Compound, Space group, Theory, Result
Pt2RhSi, Fmmm, DFT-r2SCAN, mean Bader charge (Pt) -0.57 e; mean Bader charge (Rh) -0.28 e; mean Bader charge (Si) 1.41 e
Hf3Pd4Al, P4/mmm, DFT-r2SCAN, mean Bader charge (Hf) 1.53 e; mean Bader charge (Pd) -1.48 e; mean Bader charge (Al) 1.33 e
Ag-Zn-Al compound Ag5ZnAl6, C2/m, DFT-r2SCAN, mean Bader charge (Ag) -0.82 e; mean Bader charge (Zn) -0.38 e; mean Bader charge (Al) 0.75 e
Fe-Co-Ga compound FeCo3Ga2, P-3m1, DFT-r2SCAN, mean Bader charge (Fe) 0.36 e; mean Bader charge (Co) -0.29 e; mean Bader charge (Ga) 0.25 e